DFT results

At the r2SCAN level, monoclinic S2TeZn3 (space group Cc) shows a bulk elastic modulus of 66 GPa. At the r2SCAN with the gap of HSE06, with independent particles level, Ti3GeO8 (space group C222) shows an Im(ñ) of the film at 193 nm of 1.14 and a n_film(193 nm) of 2.10. At the PBEsol level, a tetragonal Au2BaGa4Pt(001) slab (space group P4/mmm) shows a surface energy per unit area of 0.89 J/m^2. According to HSE06 + SOC, hexagonal AgBiCa (space group P6_3mc) has an intrinsic Seebeck coefficient at 300 K of -47 μV K⁻¹, an intrinsic Seebeck coefficient at 600 K of -61 μV K⁻¹ and an intrinsic Seebeck coefficient at 900 K of -70 μV K⁻¹. According to r2SCAN, SrZnCr2O8 (space group R-3) has a heat capacity per unit mass at constant volume and 298 K of 0.571 kJ/(kg K). At the r2SCAN level, monoclinic CuO6PtSr3 (space group C2/c) (at 300 K) shows a cubic anharmonic force as a percentage of the harmonic force at classical thermal displacements of 16, a 4ph percentage of the scattering rate of heat-carrying modes of 5 and a coherences' conductivity κC as a percentage of total lattice thermal conductivity of 7. At the r2SCAN level, Ca2RhAu3Ge4 (space group P-4m2) shows a bare Drude plasma energy of 4.87 eV, a minimum unscreened ħω_p over polarizations of 3.74 eV, a position of the lowest plasmon resonance of 13.54 eV, a plasmonic FOM (−Re ε/Im ε) at 633 nm of 0.66, an opaque-surface solar absorptance α_sol of 36 % and a luminous transmittance of a 10 nm thick film of 42 %. According to r2SCAN, rhombohedral C2GaNb4 (space group R-3m) has an average Nb Bader charge of 1.12 e, an average Ga Bader charge of -0.73 e and an average C Bader charge of -1.87 e.